DFT results

We ran DFT (PBEsol) on Zr2MgAl (space group Cmmm) and found that its lowest optical phonon at the zone centre (negative if imaginary) is 90.53 cm⁻¹, its electron-phonon coupling constant λ is 0.363 and its electrons' mean free path at 300 K is 5.368 nm.
We ran PET-OMAD-S+D3(BJ) (machine-learned potential) on Al5N2PAs2 (space group No. 160) (pressurized to 8 GPa) and found that its volume is 15.3 Å³/atom.
When Ga4P3N (space group R3m) is calculated with DFT (r2SCAN), the lowest optical phonon at the zone centre (negative if imaginary) is 68.34 cm⁻¹.
When P-4m2 AlInP2(112) [zincblende (110)] on Fd-3m La2Zr2O7(110) is calculated with r²SCAN+rVV10, the work of separation is 0.998 J/m², the shortest distance across is 1.78 Å and the interface dipole is 1.78 eV.
We ran r²SCAN+rVV10 on NbCO4 (space group P21/c) and found that its density is 3.58 g/cm³, its energy above competing phases is 64 meV/atom and its cohesive energy is 6.48 eV/atom.
We ran r²SCAN+rVV10 on Be5Sb2SiTe4 (space group P-4m2) and found that its energy of formation is -0.28 eV/atom.
We ran r²SCAN with spin–orbit coupling on electrons in CaSn2Se3 (space group Immm) (remark: The undoped crystal's own electrons and holes change the coefficient by 10 μV/K or more up to 10¹⁸ per cm³ at 600 K and up to 10¹⁹ at 900 K, and the second set's often at heavier doping and lower temperature too. Those values hang on the gap, and on giving electrons and holes the same relaxation time. r2SCAN usually makes a gap too narrow. HSE06 gives these bands a gap of 0.72 eV) and found that its Seebeck coefficient at 600 K (doping 1e+18 per cm³) is -534 μV/K, its Seebeck coefficient at 600 K (doping 1e+19 per cm³) is -356 μV/K, its Seebeck coefficient at 600 K (doping 1e+20 per cm³) is -186 μV/K and its Seebeck coefficient at 600 K (doping 1e+21 per cm³) is -63 μV/K.
When Au3K4I (space group No. 166) is calculated with DFT (r2SCAN), the field gradient Vzz (I) is -0.67 ×10²¹ V/m², the field gradient's asymmetry (I) is 0.00, the quadrupole coupling size (I) is 11.2 MHz and the highest NQR line (I) is 3.36 MHz.
We ran DFT (r2SCAN) on Cu3Pt12W (space group No. 123) and found that its states at the Fermi level per eV per atom of its element (W 5d) is 0.84, its states at the Fermi level per eV per atom of its element (Pt 5d) is 0.77 and its states at the Fermi level per eV per atom of its element (Cu 3d) is 0.27.
When the vacancy–H complex (V_O–H_i) in rutile stannic oxide is calculated with hybrid DFT (HSE06) (remark: the atom fills the vacancy), the metastable transition level above valence band (+2/+1) is 1.57 eV and the metastable transition level below conduction band (+2/+1) is 1.27 eV.
When Al4CrLa (space group No. 51) is calculated with DFT (r2SCAN), the energy of formation is -0.30 eV/atom.
We ran SevenNet-0 (machine-learned potential) on ScLuCs2Te4 (space group No. 166) and found that its bulk modulus is 23 GPa.